Computed values

ScCoPtIn [F-43m]
functional: r2SCAN
ε″ (interband, 0.5 eV): 35
ε″ (interband, 0.75 eV): 9.4
ε″ (interband, 1 eV): 12
ε″ (interband, 1.25 eV): 34
ε″ (interband, 1.5 eV): 26
ε″ (interband, 2 eV): 15

orthorhombic Ca<sub>3</sub>NiSn<sub>4</sub> [Pmmn, no. 59]
functional: r2SCAN
bare Drude plasma energy: 2.95 eV
minimum unscreened plasma energy over polarizations: 2.58 eV
lowest plasmon frequency: 12.62 eV
percentage of solar radiation absorbed by an opaque slab: 45 %
light transmittance τ<sub>v</sub> of a 10 nm layer: 27 %
hyperbolic bandwidth: 0.00 eV

ZrNi2Al5 [I4/mmm]
functional: r2SCAN
high-frequency edge of the phonon DOS: 413 cm⁻¹
average phonon frequency ⟨ω⟩: 245 cm⁻¹
first-moment Debye temperature: 470 K
max. phononic bandgap width: 0 cm⁻¹
zero-point energy: 45.5 meV/atom
specific heat capacity at constant volume c<sub>V</sub> (T = 298 K): 0.513 J/g·K

monoclinic MgAu<sub>2</sub>F<sub>8</sub> [P2<sub>1</sub>/c, no. 14]
functional: r2SCAN
m<sub>e</sub>* (29° from [101]): 0.98 m_0
m<sub>e</sub>* (8° from [10−1]): 2.4 m_0

NiTh2SnF4 [R3m]
functional: HSE06
formation energy per atom: -2.8 eV atom⁻¹

orthorhombic Bi<sub>2</sub>AlGaO<sub>6</sub> [Pcc2, no. 27]
functional: WC
calculated electronic band gap: 2.0 eV

orthorhombic Ge<sub>4</sub>TeSe<sub>3</sub> [Pmn2<sub>1</sub>, no. 31], (1 0 0) slab, top layer Ge<sub>2</sub>Se<sub>2</sub>, then Ge<sub>2</sub>TeSe, from the bulk band edges
functional: HSE06
CBM depth below vacuum: 3.7 eV

Mo₂SSeTe₂ [No. 160], (0001) in-plane biaxial strain of +2.4%
functional: rVV10
⟨σ<sub>∥</sub>⟩ (tension positive): 3.777 GPa